| Formula | Space group | Functional | Result |
|---|---|---|---|
| Cs$_3$Nd$_2$HoO$_6$ | C2/m, No. 12 | DFT (r2SCAN) | unit-cell volume (Z = 2) 470.2 Å³ |
| Ti$_3$HgN | Pm$\bar{3}$m, No. 221 | DFT-PBEsol | volume of the conventional unit cell (Z = 1) 70.35 Å³ |
| ordered AgIn$_{0.5}$Al$_{0.5}$Se$_2$ | I$\bar{4}$, No. 82 | r²SCAN+rVV10 | conventional cell volume 414.4 Å³; number of atoms in the cell 16; volume per atom 25.90 Å³ |
| MgPb2HgTe4 | P2/m | DFT (r2SCAN) | unit cell volume (8 atoms) 248.9 Å³ |
| GdRh$_4$C | P6/mmm, No. 191 | PBE+U | conventional cell volume 182.9 Å³; number of atoms in the cell 12 |
| InMo$_4$O$_6$ | P4/mbm, No. 127 | r²SCAN+U | conventional cell volume (22 atoms) 290.0 Å³; volume per atom 13.18 Å³ |
| Cd$_2$SbI | R$\bar{3}$m, No. 166 | r²SCAN+rVV10 | cell volume V (hexagonal axes) 353.6 Å³; number of formula units Z 3 |
| calcite-type cadmium(II) carbonate | - | MACE-MPA-0 (a learned potential that was trained on PBE), at its own relaxed structure and not DFT's | volume of the unit cell (hexagonal axes, 30 atoms) 359.4 Å³ |
| Au$_3$BS$_3$ | P$\bar{3}$m1, No. 164 | r²SCAN+rVV10 | cell volume V 361.9 Å³; number of formula units Z 2 |
| BiIn$_2$GaO$_6$ | R3, No. 146 | SevenNet-0 (machine-learned potential) | volume of the unit cell (hexagonal axes, 30 atoms) 399.1 Å³ |
| Cs12Zr6AsF33 | P1 | DFT (r2SCAN) | unit-cell volume (52 atoms) 1087 Å³ |
| scandium oxide bromide | Imma, No. 74 | MACE-MPA-0+D3(BJ) (machine-learned potential) | unit cell volume (12 atoms) 244.0 Å³ |